In3GaP2As2 [Fmm2] | SevenNet-0 (machine-learned potential) | conventional cell volume: 840.6 Å³ | number of formula units Z: 4